Hf substituting for V in Mg3V2O8 in Cmce (1 in 4) was studied in PBEsol+SOC, where its net spin magnetisation per cell equals 1 μB, its maximum local spin moment equals 0.255 μB and its magnitude of the largest atomic orbital magnetic moment equals 0.004 μB. Within r2SCAN+rVV10, substitutional Cu on the Si site (site 5 of 5) in SiC (silicon carbide) in P3m1 (1 out of 35) is found to have a net spin magnetisation per cell of 3 μB and a maximum local spin moment of 0.590 μB. Within DFT-r2SCAN, Ce substituting for Ta in B-Ta2O5 in C2/c (1 in 12) (remark: doubtful) is found to have a net spin magnetisation per cell of 1 μB. Within r2SCAN+rVV10, substitutional Rh on the Pt site in PtBa4O6 in R-3c (1 out of 4) is found to have a net spin magnetisation per cell of 1 μB and a maximum local spin moment of 0.505 μB.